DFT results

## BaSnF4 in P4/mmm, No. 123
r2SCAN meta-GGA results
unit cell volume: 109.0 Å³
number of atoms in the cell: 6

## Ga5B2P4Sb3 in R3m
MACE-MPA-0 (machine-learned potential) results
unit-cell volume (hexagonal axes, Z = 3): 894.7 Å³